tetragonal TiAu2 [I4/mmm, #139] by r2SCAN => density 14.49 g/cm³, cohesive energy 4.33 eV/atom, states at Fermi level 0.415 per eV per atom
monoclinic RbCrI3 [C2/c, #15] by r2SCAN+U+rVV10 => density 4.51 g/cm³
tetragonal V5Sn2Sb [I4/mcm, #140] by r2SCAN => density 7.11 g/cm³, cohesive energy 4.09 eV/atom, states at Fermi level 0.344 per eV per atom
monoclinic LaAl3O6 [C2/c, #15] by r2SCAN => density 4.02 g/cm³
trigonal Eu2O2(CN2) [P-3m1, #164] by r2SCAN (remark: elastically unstable) => density 6.05 g/cm³
Mn2Fe4Al2C [P4/mmm] by r2SCAN => density 6.18 g/cm³
rhombohedral BiSc3O6 [R-3, #148] by r2SCAN+rVV10 => density 5.48 g/cm³, energy above competing phases 76 meV/atom, cohesive energy 6.42 eV/atom
amorphous Zn44In35Si21 oxide by r2SCAN+rVV10 (remark: a learned potential made the glass) => density 5.389 g/cm³, Young's modulus 88.036 GPa, mean coordination of the cations 4.712, mean bond length 1.996 Å, formation energy -2.006 eV/atom
monoclinic Ca2FeMoO6 [P21/c, #14] by r2SCAN+U => density 4.66 g/cm³
monoclinic zirconium oxide [P21/m, #11] by r2SCAN => density 5.77 g/cm³, energy above competing phases 20 meV/atom, cohesive energy 7.51 eV/atom; vs experiment: ZrO2 (P21/c): cohesive energy 7.59 eV per atom (atomization enthalpy at 298 K, from measured heats, thermochemical cycle); ZrO2 (phase not stated): density 6.1 g/cm³ (ceramic, approximate value)
tetragonal PdHgTl2 [P42/mnm, #136] by r2SCAN => density 11.77 g/cm³, energy above competing phases 43 meV/atom, cohesive energy 2.28 eV/atom, states at Fermi level 0.53 per eV per atom
monoclinic Zr2S5 [C2/m, #12] by r2SCAN+rVV10 => density 3.55 g/cm³, energy above competing phases 16 meV/atom, cohesive energy 5.48 eV/atom; vs experiment: Zr2S5 (phase not stated): density 4.1 g/cm³
Cs3C8 [R-3m] by r2SCAN+rVV10 => density 2.50 g/cm³, energy above competing phases 22 meV/atom, cohesive energy 5.87 eV/atom
NASICON-type MnTi4(PO4)6 by r2SCAN+U => density 3.04 g/cm³, energy above competing phases -13 meV/atom; vs experiment: density 3.083 g/cm³ (single crystal, calculated from X-ray cell, X-ray diffraction)
rhombohedral Y2Ti2Si3 [R-3m, #166] by r2SCAN => density 3.92 g/cm³, energy above competing phases 315 meV/atom, cohesive energy 5.04 eV/atom, states at Fermi level 0.48 per eV per atom
SrCuSb2O5 [P-1] by r2SCAN => density 5.54 g/cm³, energy above competing phases 87 meV/atom, cohesive energy 4.51 eV/atom